Calculated properties

At the HSE level, Na4Sc3TcO8 in R-3m shows a calculated band gap of 1.83 eV. According to HSE, CsZn₄B₃O₉ in P2/c, #13 has a calculated band gap of 4.83 eV.